Calculated properties

V₃Mo₂Ru intermetallic [P4/mmm] / r2SCAN / plasma energy 6.11 eV / Fermi velocity vF (rms) 5.67 ×10⁵ m/s / ρ·λ 7.87 ×10⁻¹⁶ Ω m² / minimum plasma frequency 5.60 eV / maximum plasma frequency 6.35 eV / resistivity × MFP along the best axis 7.44 ×10⁻¹⁶ Ω m²
strontium gallium sulfide (SrGa₂S₄) [Fddd] / vdW-DF3-opt2 / heat of formation -1.24 eV/atom
LaCu2Sn2 [P4/nmm] / r2SCAN / mass density 7.79 g/cm³
radium strontium iodide (RaSr₃I₈) [R3̄m] / r²SCAN+rVV10 / distance between the nearest strontium and iodine atoms 3.28 Å / distance between the nearest radium and iodine atoms 3.50 Å